DFT results

Task: estimate the r2SCAN+rVV10 result for Cs3Ca2MgCl9 (P-3m1).
Answer: isochoric specific heat at 298 K 0.434 J/(g K)